Calculated properties

monoclinic RbTlGeS<sub>3</sub> in C2/m by r2SCAN+rVV10 → hole mass (along b) 0.61 m_e, hole mass (at 2° from [10−1]) 1.8 m_e, hole mass (at 21° from the normal to the ab plane) 4.1 m_e
monoclinic Zn<sub>2</sub>NiSeO<sub>6</sub> in C2/c by r2SCAN+U → hole mass (along b) 2.0 m_e, hole mass (at 6° from [10−1]) 2.3 m_e, hole mass (at 27° from [101]) 8.1 m_e